First-principles data

r2SCAN gives a substitutional nickel impurity at the copper site (Ni_Cu) in Cu1 Pd4 (I4/mmm) (substituted fraction x = 1/5) (remark: doubtful) a density of states within about 0.4 eV of the Fermi energy of 1.152 states/eV per atom.

BEEF-vdW gives Au2 In1 Sn1 (Cm) a density of states within about 0.4 eV of the Fermi energy of 0.407 states/eV per atom.

PBEsol predicts that a substitutional zirconium impurity at the calcium site (Zr_Ca) in Ca1 Pd2 Sb1 (Pnma) (substituted fraction x = 1/8) has a density of states within about 0.4 eV of the Fermi energy of 0.344 states/eV per atom.

PBEsol gives a substitutional tin impurity at the copper site (Sn_Cu) in Al1 Cu1 Pt2 (P4/mmm) (substituted fraction x = 1/8) a density of states within about 0.4 eV of the Fermi energy of 0.236 states/eV per atom.

r2SCAN+D3(BJ) predicts that 1T-NbS₂ has a density of states within about 0.4 eV of the Fermi energy of 0.515 states/eV per atom.

optB86b-vdW predicts that a substitutional silver impurity at the zinc site (Ag_Zn) in Ga2 Pt2 Zn1 (P3̄m1) (substituted fraction x = 1/6) has a density of states within about 0.4 eV of the Fermi energy of 0.325 states/eV per atom.

PBEsol predicts that Ge1 Si4 Sn1 (Cm) has a density of states within about 0.4 eV of the Fermi energy of 0.144 states/eV per atom and a highest phonon frequency at q = 0 for the cell used in the calculation of 461.0 cm⁻¹.

mBEEF predicts that Mn1 S1 Se1 (P3m1) (1:1 superlattice) has a density of states within about 0.4 eV of the Fermi energy of 0.196 states/eV per atom, a spin polarisation of the electronic states near the Fermi level of 73.09 % and a highest spin magnetic moment among all atomic sites of 3.334 μB.

LDA predicts that Al1 Co1 Ir1 Ti1 (P4₂22) (constrained to the TiCoNiAl lattice) has a density of states within about 0.4 eV of the Fermi energy of 0.731 states/eV per atom and a highest spin magnetic moment among all atomic sites of 0.000 μB.

r2SCAN gives a neutral Y vacancy (site 1 of 3) in Y5Zr3N8 (R-3m) (32-atom cell) a density of states within about 0.4 eV of the Fermi energy of 0.134 states/eV per atom.

r2SCAN gives Mo1 Si1 Zr1 (Pnma) (ε_biax = +1.5% in the (001) plane, all other strains zero) a density of states within about 0.4 eV of the Fermi energy of 0.445 states/eV per atom, an E_strain of 9.737 meV/atom and an average in-plane stress (tensile positive) of 6.167 GPa.

r2SCAN predicts that Br2 Fe2 O4 Sr3 (I4/mmm) (constrained to the Sr₃Fe₂O₄Cl₂ lattice) has a density of states within about 0.4 eV of the Fermi energy of 0.207 states/eV per atom, a spin polarisation of the electronic states near the Fermi level of -64.55 %, a Hill-averaged shear modulus GH of 51.49 GPa, a Young's modulus E in the Hill approximation of 130.4 GPa, a C11 of 173.8 GPa and a C12 of 111.7 GPa.